## TaMoRuCo4Rh (Amm2)
r2SCAN results
unit cell volume (Z = 2): 198.3 Å³